Calculated properties

Compound & Space group & Method & Remark & Result \\
\hline
chalcopyrite CuGaSe2 & I-42d, #122 & PET-OMAD-S (machine-learned potential) & - & cell volume V (16 atoms) 343.7 Å³ \\
HfTiCu & I4mm, #107 & WC & - & cell volume 98.44 Å³; number of formula units Z 2 \\
chalcopyrite MgSiAs2 & I-42d & DFT (PBEsol) & - & unit cell volume (Z = 4) 374.1 Å³ \\
Li2NiH2 & I4/mmm, #139 & r2SCAN meta-GGA & - & volume of the conventional unit cell (Z = 2) 84.30 Å³ \\
CaLaFeMoO6 & Pc & r2SCANh & - & unit cell volume (Z = 2) 240.4 Å³ \\
Ga2ScInO6 & R3, #146 & r2SCAN meta-GGA & - & cell volume (hexagonal axes) 326.5 Å³; number of formula units Z 3 \\
CuPtF6 & Cc, #9 & r2SCAN+U & - & cell volume V 382.7 Å³; number of atoms in the cell 32; volume per atom 11.96 Å³ \\
ZrV2C2 & Immm, #71 & HSE06 hybrid DFT & - & volume of the conventional unit cell (Z = 2) 120.7 Å³ \\
face-centered cubic Re & - & DFT (PBEsol) & - & conventional cell volume 58.39 Å³; number of atoms in the cell 4 \\
WRh3 & P63/mmc, #194 & DFT (PBEsol) & - & conventional cell volume 110.9 Å³; number of atoms in the cell 8 \\
ErZnPb & F-43m, #216 & DFT (PBEsol) & not the ground state & unit-cell volume 294.0 Å³; number of atoms in the cell 12 \\
MgAg2Cu & Fmmm & HSE06 hybrid DFT & - & cell volume 263.4 Å³; number of formula units Z 4 \\
CrMoCl4F2 & P4/m, #83 & PBE+U & - & cell volume V (Z = 1) 175.9 Å³ \\
Ti2PtAg & P4/mmm, #123 & optB86b-vdW & - & volume of the conventional unit cell (4 atoms) 63.20 Å³ \\
CsOs2O6 & Fd-3m, #227 & revPBE+D3 & - & unit cell volume (72 atoms) 1068 Å³; volume per atom 14.84 Å³ \\
TaFeIr2 & I-4m2, #119 & HSE06 hybrid DFT & not the ground state & unit cell volume (8 atoms) 117.2 Å³; volume per atom 14.65 Å³ \\
In2Ge3Sb2 & Pm, #6 & r2SCAN+rVV10 & - & cell volume V 2063 Å³; number of atoms in the cell 70 \\
Mg2S3O & P21, #4 & r2SCAN meta-GGA & - & unit cell volume 197.0 Å³; number of atoms in the cell 12; volume per atom 16.42 Å³ \\
InGa3PAs3 & Pmm2 & PET-MAD-S 1.6 (machine-learned potential) & - & conventional cell volume 188.1 Å³; number of formula units Z 1 \\
BaSr3Ca8 & Cm, #8 & r2SCAN meta-GGA & - & unit cell volume (24 atoms) 1152 Å³ \\
Ta8Se3S & I4mm, #107 & r2SCAN+D3(BJ) & - & unit-cell volume 440.5 Å³; number of formula units Z 2; volume per atom 18.35 Å³ \\
Ca4SnGeTe6 & C2/m, #12 & DFT-LDA & - & unit cell volume 714.3 Å³; number of formula units Z 2; volume per atom 29.76 Å³ \\
V2OS3 & P-1, #2 & r2SCAN+rVV10 & - & conventional cell volume (48 atoms) 782.4 Å³ \\
Mg8CoAl15O32 & R-3m & r2SCAN meta-GGA & - & unit cell volume (hexagonal axes) 1584 Å³; number of atoms in the cell 168; volume per atom 9.430 Å³ \\